DFT results

Task: estimate the evGW0 from r2SCAN result for SrCd2As2 (space group No. 164).
Answer: E_g^dir (evGW₀) 0.96 eV

Task: estimate the evGW0 from PBE result for NaTl2ScF6 (space group No. 225).
Answer: E_g^dir (evGW₀) 7.58 eV